Os (0001)/LaAlO3 (11−20) interface | r²SCAN+rVV10 (remark: this method failed a lab check: a work of adhesion's change between two substrates) | work of separation (WoS): 1.51 J/m^2 | work of adhesion Wad (at most 2γ_metal): 1.51 J/m^2 | contact angle: 126 degrees
orthorhombic BaCuPuSe3 (space group Cmcm, orthorhombic) | r²SCAN+rVV10 | largest sphere-integrated spin magnetic moment: 4.80 μB
orthorhombic La3HfAs4 (space group Cmmm, orthorhombic) | r²SCAN+rVV10 | ωp: 3.52 eV | RMS Fermi velocity: 7.04 ×10⁵ m/s | product of electrical resistivity ρ and carrier mean free path λ: 28.1 ×10⁻¹⁶ Ω m² | smallest intraband plasma frequency: 3.48 eV | ħω_p (max): 3.59 eV | ρλ product along the best axis: 27.3 ×10⁻¹⁶ Ω m²
V4SiSe4S4 (space group F-43m) | r²SCAN | total magnetic moment per atom: 0.00 μB/atom
hexagonal Y3Mg3Pd2Al (space group P-62m, hexagonal) | r²SCAN | yttrium 4d density of states at the Fermi energy per eV per yttrium atom: 1.16 | palladium 4d density of states at the Fermi energy per eV per palladium atom: 0.16 | aluminum 3p density of states at the Fermi energy per eV per aluminum atom: 0.87
chalcopyrite ZnGeAs2 | WC | lowest zone-center optical phonon frequency (negative if imaginary): 62.42 1/cm
tetragonal CuAu5Zn4 (space group P4/mmm, tetragonal) | r²SCAN | C11: 142 GPa | C12: 139 GPa | C13: 138 GPa | C33: 151 GPa | C44: 53.6 GPa | C66: 58.9 GPa
cubic Pt7Ge (space group Fm-3m, cubic) | r²SCAN | imaginary dielectric function ε2 (interband only) at 3 eV: 15 | imaginary dielectric function ε2 (interband only) at 5 eV: 6.4